Calculated properties

compound	symmetry	method	result
FePd6Cu	P4/mmm	r2SCAN + spin-orbit coupling	orbital moments (spins along c, Cu) 0.004 μB; orbital moments (spins along a, Cu) 0.003 μB
FeCo7	Im-3m, cubic	r2SCAN + spin-orbit coupling	orbital moments (spins along a, Fe) 0.049 μB
ZrFe	Pm-3m, cubic	r2SCAN + spin-orbit coupling	orbital moments (spins along c, Fe) 0.022 μB
CrMn2FeN	P4/mmm, tetragonal	r2SCAN + spin-orbit coupling	orbital moments (spins along c, N) 0.003 μB
Zr3Co2Rh	P4/mmm, tetragonal	r2SCAN + spin-orbit coupling	orbital moments (spins along c, Co) 0.052 μB; orbital moments (spins along c, Rh) 0.001 μB; orbital moments (spins along a, Co) 0.052 μB; orbital moments (spins along a, Rh) 0.007 μB
TiFePtZn	F-43m, cubic	r2SCAN + spin-orbit coupling	orbital moments (spins along c, Fe) 0.066 μB; orbital moments (spins along c, Pt) 0.031 μB; orbital moments (spins along a, Fe) 0.065 μB; orbital moments (spins along a, Pt) 0.007 μB
YNi4Au	F-43m	r2SCAN + spin-orbit coupling	orbital moments (spins along a, Ni) 0.033 μB
V4SbS8	F-43m, cubic	r2SCAN + spin-orbit coupling	orbital moments (spins along a, V) -0.023 μB; orbital moments (spins along a, Sb) -0.003 μB